crystal & symmetry & system & method & result \\
\hline
orthorhombic silicon disulfide & Ibam & ε$_{biax}$ = -4.5% in the (010) plane & HSE06+BSE & lowest direct exciton binding energy 1.164 eV; power reflection coefficient at 589 nm 13.62 %; index of refraction at 589 nm 2.170 \\
trigonal AgTlGeF$_{6}$ & P312 & - & HSE06+BSE & lowest direct exciton binding energy 2.460 eV; index of refraction n at a wavelength of 589 nm accounting for electron-hole attraction 1.659 \\
tetragonal TaVP$_{2}$O$_{10}$ & P4mm & under 4 GPa & HSE06+BSE & lowest direct exciton binding energy 0.994 eV; photon energy of the first optically allowed exciton resonance 2.616 eV \\
monoclinic K$_{2}$SnBr$_{4}$ & C2/m & - & G0W0+BSE & lowest direct exciton binding energy 0.623 eV; photon energy of the first optically allowed exciton resonance 3.348 eV; index of refraction n at a wavelength of 589 nm accounting for electron-hole attraction 2.055 \\
Sr2BiSbO6 & R-3 & - & G0W0+BSE & lowest direct exciton binding energy 0.459 eV; photon energy of the first optically allowed exciton resonance 3.670 eV; index of refraction n at a wavelength of 589 nm accounting for electron-hole attraction 2.284 \\
CGa4Cl6O & R3m & - & HSE06+BSE & lowest direct exciton binding energy 1.140 eV; photon energy of the first optically allowed exciton resonance 2.640 eV; index of refraction n at a wavelength of 589 nm accounting for electron-hole attraction 2.232 \\
monoclinic CaBiO$_{2}$Cl & P2$_{1}$/m & - & HSE06+BSE & lowest direct exciton binding energy 0.664 eV; photon energy of the first optically allowed exciton resonance 4.214 eV; index of refraction n at a wavelength of 589 nm accounting for electron-hole attraction 2.179 \\
rhombohedral KCuCl$_{2}$ & R-3m & - & HSE06+BSE & lowest direct exciton binding energy 2.562 eV \\